Computed values

Within PET-OMat-S (machine-learned potential), ScAl2B2N5 (Imm2) is found to have a volume of the conventional unit cell of 184.7 Å³ and a number of formula units Z of 2. MoTlNa₂F₆ (P2₁/c, #14) was studied in r²SCAN+U, where its unit-cell volume (Z = 2) equals 312.4 Å³ and its volume per atom equals 15.62 Å³. Within PET-OMAD-S+D3(BJ) (machine-learned potential), diamond (carbon) is found to have a unit cell volume of 44.51 Å³ and a number of atoms in the cell of 8. CuAu-ordered GaInSb2 (P-4m2) was studied in LAK, where its cell volume (4 atoms) equals 136.6 Å³. Al₄RhNi (Cmmm, #65) was studied in r²SCAN, where its cell volume equals 162.3 Å³ and its number of atoms in the cell equals 12. Within r²SCAN, V₄Ti₃Nb₂ (P-3m1, #164) is found to have a cell volume of 140.4 Å³ and a number of atoms in the cell of 9. Bi₂ScS₄Br (C2/m, #12) was studied in PET-MAD-S 1.6 (machine-learned potential), where its unit cell volume (16 atoms) equals 399.8 Å³. Y2FeIr3 (P63/mmc) was studied in r²SCAN, where its unit cell volume equals 210.6 Å³ and its number of atoms in the cell equals 12. Sc3C2O (P-3m1) was studied in r²SCAN, where its volume of the unit cell equals 73.62 Å³ and its number of atoms in the cell equals 6. Within revTPSS, δ-titanium hydride (Fm-3m, #225) is found to have a cell volume V (12 atoms) of 85.44 Å³. Al₂SiO₅ (Cmcm, #63) was studied in PET-OMat-S+D3(BJ) (machine-learned potential), where its conventional cell volume (32 atoms) equals 298.7 Å³. Within DFT-LDA, URhSn5 (P4/mmm) is found to have a unit cell volume of 154.7 Å³ and a number of formula units Z of 1. Within GGA-PBEsol, RbCsI₂ (P4/mmm, #123) is found to have a volume of the unit cell of 210.6 Å³ and a number of formula units Z of 1. PdMo₄Si₅ (P4/mmm, #123) was studied in PET-MAD-S 1.6 (machine-learned potential), where its cell volume (10 atoms) equals 137.5 Å³. TiAs₂O₅ (P2₁, #4) was studied in HSE, where its cell volume (Z = 2) equals 314.1 Å³. FeZn13 (C2/m) was studied in r²SCAN, where its volume of the conventional unit cell (Z = 2) equals 390.2 Å³. Within SevenNet-l3i5 (machine-learned potential), TaInO₂S₂ (Cmmm, #65) is found to have a volume of the unit cell (Z = 2) of 205.3 Å³. Within GGA-PBEsol, B2 lithium auride (remark: doubtful) is found to have a unit-cell volume of 28.61 Å³ and a number of formula units Z of 1. Within PET-OMAD-S (machine-learned potential), SrPdPt3Ag (R3m) is found to have a unit-cell volume (hexagonal axes, Z = 3) of 323.2 Å³. CdZnMg₄Se₆ (C2, #5) was studied in HSE, where its unit cell volume equals 494.1 Å³ and its number of formula units Z equals 2. Within MACE-MPA-0 (machine-learned potential), Sn2BiTaO6 (Fm-3m) is found to have a cell volume of 626.3 Å³ and a number of atoms in the cell of 40. Within PET-OMat-S (machine-learned potential), ScLa₃Sb₅ (P6₃/mcm, #193) is found to have a unit cell volume of 515.0 Å³ and a number of atoms in the cell of 18. Within r²SCAN, BeNi₄As (Pmn2₁, #31) is found to have a conventional cell volume (12 atoms) of 126.6 Å³. Within PBE+D3(BJ), Sb₄SeTe₅ (Cm, #8) is found to have a unit cell volume of 611.9 Å³ and a number of formula units Z of 2. Hf2ZrPbB5 (Cmcm) was studied in r²SCAN, where its volume of the unit cell (36 atoms) equals 465.1 Å³. Within SCAN0, ordered In₀.₂₅Al₀.₇₅As₀.₂₅Sb₀.₇₅ (Pm, #6) is found to have a unit-cell volume (8 atoms) of 226.9 Å³. cadmium sulfide (CdS) (P3₁21, #152) was studied in rSCAN, where its unit cell volume equals 131.1 Å³ and its number of formula units Z equals 3. Within r²SCAN+U, Al₂MnNiO₆ (R3, #146) is found to have a unit cell volume (hexagonal axes) of 268.8 Å³, a number of formula units Z of 3 and a volume per atom of 8.960 Å³. Within MACE-MPA-0 (machine-learned potential), ZnCd₅O₆ (Cm, #8) is found to have a volume of the conventional unit cell of 368.0 Å³ and a number of formula units Z of 2. In5As3S3 (Cm) was studied in r²SCAN+rVV10, where its cell volume equals 604.8 Å³, its number of atoms in the cell equals 22 and its volume per atom equals 27.49 Å³. InLiAg₆S₄ (I222, #23) was studied in PET-OMat-S (machine-learned potential) (remark: doubtful: it relaxed to a cell whose proportions differ from the given one's by over 8%), where its conventional cell volume (24 atoms) equals 588.4 Å³. Bi₂InMnHf₂ (P4/mmm, #123) was studied in r²SCAN, where its unit cell volume equals 152.6 Å³, its number of formula units Z equals 1 and its volume per atom equals 25.43 Å³.